First-principles data

BaRuAsF (P4/nmm); DFT-r2SCAN; volume of the conventional unit cell: 164.3 Å³; number of atoms in the cell: 8
monoclinic ThHfO4 (C2/c); DFT-r2SCAN; volume of the conventional unit cell (Z = 4): 325.4 Å³
rhombohedral Ti2SbS (R3m); DFT-r2SCAN; unit-cell volume (hexagonal axes, Z = 3): 213.2 Å³
Ca2Ag3AuZr2O8 (P2); DFT-r2SCAN; unit-cell volume: 247.7 Å³; number of atoms in the cell: 16
hexagonal KNbTe2 (P63/mmc); DFT-r2SCAN; cell volume V (Z = 2): 227.0 Å³
tetragonal Ba2Ca2P2O (I4/mmm); PET-OMAD-S (machine-learned potential); volume of the conventional unit cell (Z = 2): 349.2 Å³; volume per atom: 24.94 Å³
monoclinic CdZn3F8 (C2/m); DFT-PBEsol; unit cell volume: 299.6 Å³; number of formula units Z: 2; volume per atom: 12.48 Å³
monoclinic In2SeS (P2/m); DFT-r2SCAN; unit cell volume: 210.1 Å³; number of formula units Z: 2; volume per atom: 26.26 Å³
orthorhombic BaYb2CuO5 (Pnma); revPBE; unit-cell volume (36 atoms): 510.1 Å³
hcp Re (P63/mmc); DFT-PBEsol; unit cell volume: 29.12 Å³; number of atoms in the cell: 2; volume per atom: 14.56 Å³
C16 Zr2Ni (I4/mcm); DFT-PBEsol; unit cell volume (Z = 4): 212.4 Å³
tetragonal CoAu2Al2 (I4/mmm); DFT-PBEsol; unit cell volume: 151.4 Å³; number of atoms in the cell: 10; volume per atom: 15.14 Å³